- tetragonal CaCuAs (#129): r²SCAN ρ_calc 5.10 g cm⁻³, cohesive energy 3.80 eV atom⁻¹, DOS at the Fermi level 0.023 per eV per atom
- monoclinic Zr4IrSi4 (#12): r²SCAN ρ_calc 7.20 g cm⁻³, E_hull (compound itself excluded from the hull) 2 meV atom⁻¹, cohesive energy 6.45 eV atom⁻¹, DOS at the Fermi level 0.31 per eV per atom